First-principles data

WC gives SrLi2SiTe4 [I222] a me* of 0.30 m_0.
r2SCAN gives Ti2Nb4In3C3 [C2/c] a zz component of the Ti electric-field-gradient tensor in its principal axis system of 1.74 ×10²¹ V/m², an EFG asymmetry parameter η at the Ti site of 0.20, an unsigned quadrupole coupling constant (QCC) of Ti of 10.4 MHz and a highest ν_NQR(Ti) of 2.21 MHz.
r2SCAN gives Cu4Au3Ga4 [P1] a shortest Au–Ga bond length of 2.55 Å, a shortest Cu–Ga bond length of 2.56 Å and a shortest Cu–Au bond length of 2.65 Å.
r2SCAN predicts that VNi6Ir [Amm2, No. 38] has a cell volume per atom of 11.3 Å^3/atom.
r2SCAN predicts that PrCdSbO [P4/nmm, No. 129] (remark: 4f levels left out) has a theoretical smallest direct gap of 1.41 eV, a theoretical Eg (with SOC) of 0.69 eV and a theoretical SOC-corrected minimum direct gap of 1.20 eV.
r2SCAN predicts that wurtzite-derived ZnSiN2 has a hole effective mass in the Fröhlich model of 1.9 m_0 and a Fröhlich effective mass for electrons of 0.35 m_0.
r2SCAN gives Cr2P [P-62m, No. 189] an electron occupation of the 3d subshell per chromium atom of 5.1, a barycentre of the filled part of the Cr 3d band referenced to the Fermi energy of -2.22 eV, an electron occupation of the 3p subshell per phosphorus atom of 3.9 and a barycentre of the filled part of the P 3p band referenced to the Fermi energy of -4.81 eV.
r2SCAN gives F on O's site next to N on O's site in anatase TiO2 [I41/amd] (remark: F_O–N_O(+6) has rearranged away from the named sites; F_O–N_O(+6) may not be converged) a pair binding energy (F_{O}[+] + N_{O}[5+] ⇌ (F_{O}-N_{O})[6+], > 0 is attractive) of -0.17 eV.
a learned potential gives amorphous Si17Se57.3Te25.7 a density (d) of 4.107 g/cm³, a number density of atoms of 29.856 atoms/nm³ and an average coordination of 2.376.
r2SCAN predicts that gunningite (ZnSO4·H2O) has a shortest H–O bond length of 0.99 Å, a shortest S–O bond length of 1.47 Å and a shortest Zn–O bond length of 2.05 Å.
r2SCAN predicts that Sc6Al2O [Fm-3m, No. 225] has an elongation of the equilibrium crystal habit of 1, a flatness of the Wulff construction of 1, an area fraction of the dominant facet family in the Wulff shape of 59 %, a surface energy weighted by Wulff facet area fractions of 1.28 J/m2, a formation energy ΔEf for a 5 nm crystallite of -0.765 eV/atom and a degree of sphericity of the equilibrium crystal habit of 0.93.
BEEF-vdW predicts that Cu2CdSnTe4 [Aem2, No. 39] has an electronic density of states near the Fermi level (within about 0.4 eV) of 0.395 states/eV per atom.
r²SCAN+rVV10 predicts that WC (10-10)/MgF2 (100) has a minimum atom–atom distance between film and substrate of 2.82 Å and a dipole-induced potential shift at the interface of 0.05 eV.
HSE06 gives a defect pair of a nitrogen substitutional on oxygen and silicon on the hafnium site (NO–SiHf) in HfSiO4 [I4_1/amd, No. 141] a pair binding energy (N_{O}[3+] + Si_{Hf}[0] ⇌ (N_{O}-Si_{Hf})[3+], > 0 is attractive) of 4.08 eV, a pair binding energy (N_{O}[+] + Si_{Hf}[0] ⇌ (N_{O}-Si_{Hf})[+], > 0 is attractive) of 1.85 eV, a pair binding energy (N_{O}[0] + Si_{Hf}[0] ⇌ (N_{O}-Si_{Hf})[0], > 0 is attractive) of 0.78 eV, a pair binding energy (N_{O}[−] + Si_{Hf}[0] ⇌ (N_{O}-Si_{Hf})[−], > 0 is attractive) of 0.89 eV, a pair binding energy (N_{O}[−] + Si_{Hf}[−] ⇌ (N_{O}-Si_{Hf})[2−], > 0 is attractive) of 0.58 eV and a pair binding energy (N_{O}[−] + Si_{Hf}[2−] ⇌ (N_{O}-Si_{Hf})[3−], > 0 is attractive) of -0.23 eV.
r2SCAN predicts that Rb3Y3NpO8 [R-3m, No. 166] has a shortest Np–O bond length of 2.25 Å, a shortest Y–O bond length of 2.30 Å and a shortest Rb–O bond length of 2.96 Å.
r2SCAN gives Ca3Rh4Ge4 [I-43m, No. 217] a reflectance trough wavelength of 540 nm and a dip reflectivity R_dip of 42 %.
DD-RSH-CAM, as a correction to r²SCAN gives the (001) surface of Ba3In2O6 [I4/mmm] (against: water) a surface DD-RSH-CAM ionization potential of 5.63 eV and a surface DD-RSH-CAM electron affinity of 2.48 eV.
PBEsol predicts that Sr4PBiO [I4mm, No. 107] has a bulk modulus of 44 GPa.
r²SCAN with HSE06 band edges gives Ni on Cd's site in Cd3BeS4 [P-43m] a ZPL energy for electron capture by the +1 charge state of 2.28 eV, a structural relaxation energy after a defect of charge +1 captures an electron of 0.49 eV, an average vibrational quantum for electron capture by a centre of charge +1 of 22 meV, a lower bound on the Huang–Rhys factor S for electron capture in charge state +1 of 21.9, a classical NMP barrier (e⁻ capture, initial charge state +1) of 1.61 eV and a luminescence peak if a centre of charge +1 captures an electron radiatively of 1.79 eV.
HSE06 predicts that amarantite (Fe2O(SO4)2·7H2O) has a maximum absolute local magnetic moment on Fe (atomic-sphere integration) of 3.98 μ_B and a maximum absolute local magnetic moment on O (atomic-sphere integration) of 0.13 μ_B.
BEEF-vdW predicts that AgCu4In [F-43m, No. 216] has a cell volume per atom of 15.2 Å^3/atom.
r2SCAN gives MnFe3PTe2Cl2 [Pc, No. 7] (remark: the magnetic order is undecided) a magnetic moment per atom of 0.00 μB/atom.
PBEsol gives Au6InSn [P-6m2, No. 187] a theoretical bandgap energy of 0.00 eV.
r2SCAN predicts that olivine-type MgAl2S4 has a dω/dP of the highest-frequency phonon of 6.3 cm-1/GPa, a mode Grüneisen parameter of the highest-frequency phonon of 0.87, a minimum mode Grüneisen parameter γ_min (ω ≥ 50 cm-1) of 0.2 and an elastic bulk modulus of 70 GPa.